According to r²SCAN+rVV10, TaS4I (C2/c) has a conventional cell volume (24 atoms) of 615.8 Å³.
According to r2SCAN, RbMnBi (P4/nmm) (remark: not the ground state) has a conventional cell volume (Z = 2) of 209.6 Å³.
According to HSE06, trigonal InMnGaF6 (P312, No. 149) has a conventional cell volume (Z = 1) of 154.2 Å³.
At the r2SCAN level, monoclinic YScW2N6 (C2/c, No. 15) shows a conventional cell volume (40 atoms) of 600.0 Å³ and a volume per atom of 15.00 Å³.
According to PET-OMat-S (machine-learned potential), orthorhombic Pb3ZnSSe3 (Amm2, No. 38) has a conventional cell volume of 465.2 Å³, a number of formula units Z of 2 and a volume per atom of 29.08 Å³.
According to r²SCAN+D3(BJ)-ATM, monoclinic RbKAgAs (P21/m, No. 11) has a conventional cell volume of 244.5 Å³ and a number of formula units Z of 2.
At the rev-vdW-DF2 level, cubic Cs2InGaBr6 (Fm-3m, No. 225) shows a conventional cell volume of 1398 Å³, a number of formula units Z of 4 and a volume per atom of 34.94 Å³.
At the PBE level, trigonal BAlPSb (P3m1, No. 156) shows a conventional cell volume (Z = 1) of 79.13 Å³.